crystal, symmetry, functional, energy of formation [eV per atom]
GaAl3N3As, Pm, r²SCAN, -0.82